{"formula": "AlNiY", "sg": "P-62m, no. 189", "xc": "BEEF-vdW", "unit cell volume [Å³]": 165.5, "number of formula units Z": 3, "volume per atom [Å³]": 18.39}
{"formula": "Al5Cu2", "sg": "I4/mmm, no. 139", "xc": "MACE-MPA-0 (machine-learned potential)", "unit-cell volume [Å³]": 208.6, "number of formula units Z": 2, "volume per atom [Å³]": 14.90}